First-principles data

BaCu₂SeS (space group P4/nmm, No. 129) was studied in r²SCAN, where its unit-cell volume (Z = 2) equals 202.9 Å³ and its volume per atom equals 20.29 Å³.
Within PBEsol, In₃Ga₃PAs₅ (space group R3, No. 146) is found to have a conventional cell volume (hexagonal axes) of 898.0 Å³, a number of formula units Z of 3 and a volume per atom of 24.94 Å³.
matlockite-type LaOCl was studied in r²SCAN, where its unit cell volume equals 117.5 Å³, its number of atoms in the cell equals 6 and its volume per atom equals 19.58 Å³.
Within r²SCAN+D4, AlGe₂I₇ (space group P31m, No. 157) is found to have a volume of the unit cell (Z = 1) of 487.9 Å³ and a volume per atom of 48.79 Å³.
Within r²SCAN, Cd₃SeSTe (space group C222₁, No. 20) is found to have a conventional cell volume of 710.5 Å³ and a number of atoms in the cell of 24.
Within r²SCAN, CsPrMo₂O₈ (space group Pccm, No. 49) is found to have a conventional cell volume of 413.0 Å³, a number of formula units Z of 2 and a volume per atom of 17.21 Å³.
Within SevenNet-0 (machine-learned potential), Ge₆S₅Se (space group P2/m, No. 10) is found to have a cell volume V (Z = 1) of 252.5 Å³ and a volume per atom of 21.04 Å³.
BaSrMg2Ag2 (space group Cmmm) was studied in PET-MAD-S 1.6 (machine-learned potential), where its unit cell volume equals 713.8 Å³, its number of formula units Z equals 4 and its volume per atom equals 29.74 Å³.
CsMn4O5F (space group P-4m2) was studied in PBE+U, where its volume of the unit cell (11 atoms) equals 148.5 Å³.
Within HSE06, BaCuGe3 (space group Fmm2) is found to have a unit cell volume of 425.3 Å³ and a number of formula units Z of 4.
Within BEEF-vdW, Cd₄As₂I₃ (space group Pa3̄, No. 205) is found to have a volume of the conventional unit cell (72 atoms) of 2419 Å³.
Hf₃Si₃N₈ (space group R3̄m, No. 166) was studied in PBEsol, where its conventional cell volume (hexagonal axes, 42 atoms) equals 450.4 Å³.
TiIr₇ (space group Fm3̄m, No. 225) was studied in HSEsol, where its volume of the conventional unit cell (Z = 4) equals 443.1 Å³ and its volume per atom equals 13.85 Å³.
ilmenite-type ZnGeO₃ was studied in PBEsol+D3(BJ), where its unit-cell volume (hexagonal axes) equals 296.0 Å³, its number of atoms in the cell equals 30 and its volume per atom equals 9.865 Å³.
In₃Ga₂AlN₆ (space group Cm, No. 8) was studied in PET-OMAD-S (machine-learned potential), where its cell volume V (Z = 2) equals 316.4 Å³ and its volume per atom equals 13.18 Å³.
Zn5Cd3S2Se4Te2 (space group Cm) was studied in r²SCAN, where its conventional cell volume (32 atoms) equals 817.3 Å³ and its volume per atom equals 25.54 Å³.
Within r²SCAN, Hf₅SnSi₂ (space group I4/mcm, No. 140) is found to have a volume of the unit cell (32 atoms) of 619.6 Å³.
Au₃VSe₄ (space group P4̄3m, No. 215) was studied in HSE06, where its volume of the unit cell equals 222.0 Å³ and its number of formula units Z equals 1.
Within EAM (force field), FePtPd₆ (space group P4/mmm, No. 123) is found to have a unit-cell volume (Z = 1) of 114.5 Å³.
Within r²SCAN+rVV10, CsRbCdSnCl6 (space group R3) is found to have a cell volume (hexagonal axes, Z = 3) of 911.3 Å³.
Within r²SCAN, Y₂IrGe₂ (space group C2/m, No. 12) is found to have a cell volume V of 414.6 Å³ and a number of atoms in the cell of 20.
Al₂PAs (space group P4̄m2, No. 115) was studied in PET-OMAD-S (machine-learned potential), where its unit cell volume equals 86.51 Å³, its number of formula units Z equals 1 and its volume per atom equals 21.63 Å³.
P₂S₅ (space group C2/c, No. 15) was studied in r²SCAN+rVV10, where its cell volume V equals 641.5 Å³ and its number of atoms in the cell equals 28.
MoSTe (space group Cm) was studied in PET-MAD-S 1.6+D3(BJ) (machine-learned potential), where its volume of the unit cell (Z = 6) equals 392.7 Å³.
CePtSnH2 (space group P63/mmc) was studied in r²SCAN, where its unit cell volume (Z = 2) equals 156.0 Å³ and its volume per atom equals 15.60 Å³.
In₂NSb (space group P4̄m2, No. 115) was studied in LDA, where its volume of the unit cell equals 92.76 Å³ and its number of atoms in the cell equals 4.
Within r²SCAN+rVV10, BiGaSe₂Te (space group R3m, No. 160) is found to have a volume of the conventional unit cell (hexagonal axes, 15 atoms) of 412.5 Å³.
Within PET-OMat-S (machine-learned potential), PbCdSnTeSe2 (space group Cm) is found to have a cell volume V of 717.3 Å³ and a number of formula units Z of 4.
Within r²SCAN, Ti₅In₂Ga (space group I4/mmm, No. 139) is found to have a unit cell volume (16 atoms) of 284.8 Å³.
Within PBEsol, Mg₄Al (space group Immm, No. 71) is found to have a cell volume V of 210.9 Å³, a number of atoms in the cell of 10 and a volume per atom of 21.09 Å³.
CoFe (space group P6̄m2, No. 187) was studied in WC (remark: doubtful: a missing or small moment may come from starting with too little spin, or none), where its unit cell volume equals 19.85 Å³, its number of atoms in the cell equals 2 and its volume per atom equals 9.926 Å³.
Mg₂Zn₃S₂Te₃ (space group R3m, No. 160) was studied in HSE06, where its cell volume V (hexagonal axes) equals 800.2 Å³ and its number of formula units Z equals 3.